First-principles data

When Ni6ZnAl (space group P4/mmm) is calculated with r2SCAN meta-GGA, the volume dependence of the magnetic moment, ∂ln m/∂ln V is 0.88 and the B is 198 GPa. When CoIn₂Sc₆ (space group P-62m, no. 189) is calculated with r2SCAN meta-GGA, the volume dependence of the magnetic moment, ∂ln m/∂ln V is 0.33 and the B is 71.7 GPa. When CrFeP₂Sr (space group I-4m2, no. 119) is calculated with r2SCAN meta-GGA, the volume dependence of the magnetic moment, ∂ln m/∂ln V is 0.82 and the B is 63.3 GPa. When Ba₂IrO₆Y (space group Fm-3m, no. 225) is calculated with r2SCAN meta-GGA, the volume dependence of the magnetic moment, ∂ln m/∂ln V is 0.08 and the B is 152 GPa.